First-principles data

Formula & Space group & Method & Spin-splitting energy ΔE (VB) [meV] & Valence-band spin-splitting constant [eV Å] & Conduction-band spin splitting [meV] & Spin-splitting strength α in the conduction band [eV Å] \\
\hline
K2H2P2O6·H2O & P2_1/c, #14 & r2SCAN with spin–orbit coupling & 0.00 & 0.00 & 0.00 & 0.00 \\
RbLiCeBr6 & P-31c, #163 & r2SCAN with spin–orbit coupling & 0.00 & 0.00 & 0.00 & 0.00 \\